Computed values

GaCmTeO6 [P-31c, No. 163] | DFT-r2SCAN | absolute local spin moment on curium including SOC 6.30 Bohr magnetons
Tl2AgCuCl5 [Cmc2_1, No. 36] | r2SCAN+U+rVV10 | size of the spin moment per copper atom with spin-orbit interaction included 0.28 Bohr magnetons
K5UBr8 [I-4, No. 82] | r2SCAN+U | size of the spin moment per uranium atom with spin-orbit interaction included 2.72 Bohr magnetons | total spin moment M_spin with spin–orbit coupling (SOC) 2.90 μB per formula unit
Tl3MnBr5 [I4/mcm, No. 140] | r2SCAN+U+rVV10 | size of the spin moment per manganese atom with spin-orbit interaction included 4.40 Bohr magnetons
K3Y2USe6 [C2/m, No. 12] | r2SCAN+rVV10 | size of the spin moment per uranium atom with spin-orbit interaction included 2.56 Bohr magnetons | total spin moment M_spin with spin–orbit coupling (SOC) 2.88 μB per formula unit
Co2Rh4Ir3 [C2/m, No. 12] | DFT-r2SCAN | size of the spin moment per cobalt atom with spin-orbit interaction included 2.07 Bohr magnetons
PuNi3-type ThFe3 [R-3m, No. 166] | DFT-r2SCAN | size of the spin moment per thorium atom with spin-orbit interaction included 0.44 Bohr magnetons | total spin moment M_spin with spin–orbit coupling (SOC) 6.54 μB per formula unit
MgTaF6 [C2/m, No. 12] | DFT-r2SCAN | size of the spin moment per tantalum atom with spin-orbit interaction included 0.38 Bohr magnetons | total spin moment M_spin with spin–orbit coupling (SOC) 0.96 μB per formula unit
Fr3Am(PO4)2 [P-3m1] | DFT-r2SCAN | size of the spin moment per americium atom with spin-orbit interaction included 5.27 Bohr magnetons
Fr3MoF7 [P4/mbm, No. 127] | r2SCAN+U | size of the spin moment per molybdenum atom with spin-orbit interaction included 1.09 Bohr magnetons | total spin moment M_spin with spin–orbit coupling (SOC) 2.00 μB per formula unit
Ce2PuO6 [P-3m1, No. 164] | DFT-r2SCAN | size of the spin moment per plutonium atom with spin-orbit interaction included 3.44 Bohr magnetons | total spin moment M_spin with spin–orbit coupling (SOC) 3.85 μB per formula unit
PbMn2SnO8 [Cmmm, No. 65] | r2SCAN+U | size of the spin moment per manganese atom with spin-orbit interaction included 2.67 Bohr magnetons